We ran PBE on HfTa (R-3m) and found that its cell volume (hexagonal axes) is 479.5 Å³ and its number of atoms in the cell is 24.
When Ta4NbW5 (P4/mmm) is calculated with PET-OMat-S (machine-learned potential), the volume of the conventional unit cell is 170.9 Å³ and the number of formula units Z is 1.
When Ag2S3 (Immm) is calculated with LDA, the unit-cell volume is 183.4 Å³ and the number of formula units Z is 2.
We ran PBE+U on LiMnPO4 (Pnma) and found that its unit cell volume is 314.7 Å³ and its number of formula units Z is 4.
We ran r²SCAN+D3(BJ) on Ag3Cl4F2 (Imm2) and found that its conventional cell volume (Z = 2) is 376.7 Å³.
We ran PET-OMAD-S (machine-learned potential) on NaO (P6_3/mmc) and found that its volume of the conventional unit cell (8 atoms) is 99.63 Å³.
We ran LDA on cristobalite-type GeO2 (P4_12_12) and found that its cell volume is 164.5 Å³ and its number of atoms in the cell is 12.
When Co2PtPdSi2 (P-4m2) is calculated with PBEsol, the volume of the conventional unit cell is 80.74 Å³, the number of atoms in the cell is 6 and the volume per atom is 13.46 Å³.
When ReSTe (Pm) is calculated with rev-vdW-DF2, the cell volume is 258.1 Å³ and the number of atoms in the cell is 12.
When Pb3SSeTe (P3m1) is calculated with PBEsol, the volume of the conventional unit cell (6 atoms) is 174.0 Å³ and the volume per atom is 29.00 Å³.
When ErAuH2F2 (R3m) is calculated with PBE+D3(BJ), the volume of the conventional unit cell (hexagonal axes, 18 atoms) is 264.0 Å³ and the volume per atom is 14.66 Å³.
When zinc-blende Si0.5Ge0.5 (F-43m) is calculated with RPBE, the volume of the unit cell is 182.8 Å³ and the number of atoms in the cell is 8.